Sn2O(CO3) in #19, Sn 3d core level, reference: white tin, in space group 141 / r2SCAN / core-electron binding energy (CEBE) measured from the VB top 485.35 eV / core-electron binding energy shift (ΔCEBE) 0.45 eV / initial-state component of the XPS chemical shift -1.49 eV / final-state contribution to the CLS 1.94 eV
NaCaVF6 in #102, Ca 2p3/2 core level / r2SCAN+U / core-electron binding energy (CEBE) measured from the VB top 348.29 eV
monoclinic WO3 in #14, W 4f core level, reference: tungsten, in space group 229 / r2SCAN / core-electron binding energy (CEBE) measured from the VB top 33.04 eV / core-electron binding energy shift (ΔCEBE) 1.64 eV / initial-state component of the XPS chemical shift 0.19 eV / final-state contribution to the CLS 1.45 eV
TlPt2Se3 in #164, Tl 4f core level, reference: thallium, in space group 194 / r2SCAN / core-electron binding energy (CEBE) measured from the VB top 117.70 eV / core-electron binding energy shift (ΔCEBE) -0.10 eV / initial-state component of the XPS chemical shift -0.75 eV / final-state contribution to the CLS 0.65 eV
palmierite-type Ba3V2O8, Ba 3d5/2 core level / HSE06 / core-electron binding energy (CEBE) measured from the VB top 772.94 eV
ordered CdTe0.875Se0.125 in #216, Cd 3d core level, reference: cadmium, in space group 194 / r2SCAN / core-electron binding energy (CEBE) measured from the VB top 404.62 eV / core-electron binding energy shift (ΔCEBE) -0.58 eV / initial-state component of the XPS chemical shift -1.41 eV / final-state contribution to the CLS 0.83 eV
B3 MgTe, Mg 2p core level, reference: magnesium, in space group 194 / r2SCAN / core-electron binding energy (CEBE) measured from the VB top 49.56 eV / core-electron binding energy shift (ΔCEBE) 0.06 eV / initial-state component of the XPS chemical shift -1.04 eV / final-state contribution to the CLS 1.10 eV
cubic double perovskite Ba2YNbO6, Y 3d5/2 core level / HSE06 / core-electron binding energy (CEBE) measured from the VB top 152.71 eV
cubic BaZrO3 in Pm-3m, Zr 3d5/2 core level / HSE06 / core-electron binding energy (CEBE) measured from the VB top 177.64 eV
alpha-CaAlF5, Ca 2p3/2 core level / HSE06 / core-electron binding energy (CEBE) measured from the VB top 342.15 eV